DFT results

Task: estimate the r2SCAN result for monoclinic intermetallic La₃Zn₄Sn₂ (space group C2/m).
Answer: states at the Fermi level 0.45 per eV per atom

Task: estimate the r2SCAN+U result for triclinic Cu₂Fe₃Ti(PO₄)₆ (space group P1).
Answer: states at the Fermi level 0.12 per eV per atom

Q: What does r2SCAN give for Ba4Pd2O (space group I4/mmm)?
A: The states at the Fermi level is 0.64 per eV per atom.

Q: What does r2SCAN give for hexagonal Zr₆Si₂P (space group P6̄2m)?
A: The states at the Fermi level is 0.26 per eV per atom.

Q: What does r2SCAN give for rhombohedral lanthanum germanide (LaGe₃) (space group R3̄m)?
A: The states at the Fermi level is 0.43 per eV per atom.

Q: What does r2SCAN give for orthorhombic intermetallic CaRhPd (space group Imma)?
A: The states at the Fermi level is 0.58 per eV per atom.

Task: estimate the r2SCAN result for tetragonal intermetallic Ti₁₀VBi₅ (space group I422).
Answer: states at the Fermi level 0.73 per eV per atom

Task: estimate the r2SCAN result for orthorhombic intermetallic ScIr₂Ga₃ (space group Cmcm).
Answer: states at the Fermi level 0.35 per eV per atom

Task: estimate the r2SCAN result for monoclinic Sc₆C₂O₂N (space group C2/m).
Answer: states at the Fermi level 0.22 per eV per atom

Q: What does r2SCAN give for ZrAgGaAl (space group Pmmm)?
A: The states at the Fermi level is 0.33 per eV per atom.

Q: What does r2SCAN give for tetragonal Ti₂Fe₂IrPtGa₂ (space group P4̄m2)?
A: The states at the Fermi level is 0.27 per eV per atom.

Q: What does r2SCAN give for orthorhombic intermetallic HoNiAl₂ (space group Cmcm)?
A: The states at the Fermi level is 0.39 per eV per atom.

Task: estimate the r2SCAN result for Ti3Fe2Co (space group P-3m1).
Answer: states at the Fermi level 0.40 per eV per atom

Task: estimate the r2SCAN result for monoclinic barium platinum phosphide (BaPtP₂) (space group P2/m).
Answer: states at the Fermi level 0.091 per eV per atom

Task: estimate the r2SCAN result for rhombohedral intermetallic La₆Ru₂IrAu (space group R3).
Answer: states at the Fermi level 0.49 per eV per atom

Task: estimate the r2SCAN+rVV10 result for tetragonal Ca₄BiAsN (space group I4mm).
Answer: states at the Fermi level 0.41 per eV per atom

Q: What does r2SCAN give for orthorhombic intermetallic Y₆Ni₂Pd (space group Immm)?
A: The states at the Fermi level is 0.83 per eV per atom.

Task: estimate the r2SCAN result for hexagonal zirconium copper antimonide (Zr₆CuSb₂) (space group P6̄2m).
Answer: states at the Fermi level 0.77 per eV per atom

Q: What does r2SCAN give for hexagonal intermetallic ScAg₂In (space group P6₃/mmc)?
A: The states at the Fermi level is 0.60 per eV per atom.

Task: estimate the r2SCAN result for LaFeGa6 (space group P4/mmm).
Answer: states at the Fermi level 0.34 per eV per atom

Task: estimate the r2SCAN result for tetragonal intermetallic SrCaLa₂Ni (space group P4/mmm).
Answer: states at the Fermi level 0.97 per eV per atom

Task: estimate the r2SCAN result for tetragonal intermetallic MgPdAu₂ (space group P4/mmm).
Answer: states at the Fermi level 0.19 per eV per atom

Q: What does r2SCAN give for tetragonal intermetallic La₂MnRh₃Sn₄ (space group P4̄m2)?
A: The states at the Fermi level is 0.59 per eV per atom.

Q: What does r2SCAN give for orthorhombic niobium cobalt boride (Nb₂CoB₂) (space group Immm)?
A: The states at the Fermi level is 0.45 per eV per atom.

Q: What does r2SCAN give for trigonal intermetallic Sc₃Au₂In (space group P3̄m1)?
A: The states at the Fermi level is 0.64 per eV per atom.

Task: estimate the r2SCAN result for hexagonal Zr₅Si₃Sb (space group P6₃/mcm).
Answer: states at the Fermi level 0.34 per eV per atom

Q: What does r2SCAN give for TaGaAl (space group Cmcm)?
A: The states at the Fermi level is 0.28 per eV per atom.

Task: estimate the r2SCAN result for orthorhombic intermetallic ScCuIn (space group Pmma).
Answer: states at the Fermi level 0.34 per eV per atom

Task: estimate the r2SCAN result for orthorhombic intermetallic Cr₂Pt₅Al (space group Pbam).
Answer: states at the Fermi level 0.62 per eV per atom

Q: What does r2SCAN give for tetragonal intermetallic LaSc₂Zn₃ (space group P4/mmm)?
A: The states at the Fermi level is 0.83 per eV per atom.

Q: What does r2SCAN give for tetragonal magnesium iron ruthenium phosphide (MgFeRuP₂) (space group I4̄m2)?
A: The states at the Fermi level is 0.49 per eV per atom.

Q: What does r2SCAN give for Co2Pd2Pt5 (space group P-1)?
A: The states at the Fermi level is 0.83 per eV per atom.